DFT-PBEsol gives rhombohedral Cs2ZnS2O6 (No. 166) a conventional cell volume (hexagonal axes, 33 atoms) of 544.1 Å³. DFT-PBEsol gives trigonal Th2NAsO (No. 156) a conventional cell volume (5 atoms) of 96.82 Å³. r²SCAN+rVV10 gives KGdMgTe3 (Cmcm) a conventional cell volume (24 atoms) of 822.7 Å³. DFT (r2SCAN) gives orthorhombic intermetallic Sc2TiNbAg4 (No. 25) a conventional cell volume of 148.1 Å³ and a number of atoms in the cell of 8. HSE06+D3 gives YOAt (R-3m) a conventional cell volume (hexagonal axes, 18 atoms) of 418.9 Å³ and a volume per atom of 23.27 Å³. DFT (r2SCAN) predicts that MgNa2SnSe4 (I-4) has a conventional cell volume (Z = 2) of 471.0 Å³ and a volume per atom of 29.44 Å³. r²SCAN+rVV10 gives Ag2Mg7Cd4I18Br6 (P312) a conventional cell volume of 1190 Å³, a number of formula units Z of 1 and a volume per atom of 32.15 Å³. DFT (LDA) gives ZnPd2In (P4/mmm) a conventional cell volume (Z = 1) of 60.23 Å³.